DFT results

Sc4FeCo (P4/mmm, no. 123) | GGA-PBEsol | R(589 nm) 50.01 % | real refractive index (589 nm) 3.217 | k (589 nm) 2.821 | real refractive index (193 nm) 0.731